First-principles data

[a relaxation time of 10 fs in r2SCAN] chalcopyrite InAgS2, temperature: 600, doping: 18: maximum n-type power factor at 600 K (τ = 10 fs) = 4.0 μW/(cm K²), power factor S²σ at optimal hole doping at 600 K for a relaxation time of 10 fs = 33.2 μW/(cm K²)
[a relaxation time of 10 fs in r2SCAN with spin-orbit coupling] Janus SnSeS in P3m1, trigonal, temperature: 600, doping: 20: maximum n-type power factor at 600 K (τ = 10 fs) = 45.7 μW/(cm K²), power factor S²σ at optimal hole doping at 600 K for a relaxation time of 10 fs = 38.7 μW/(cm K²)